compound; symmetry; theory; result
LaMgPd6; P4/mmm; DFT (r2SCAN); "unit cell volume 135.4 Å³; number of formula units Z 1"
SnCl3F3Si; No. 12; DFT (LDA); volume of the conventional unit cell (32 atoms) 686.0 Å³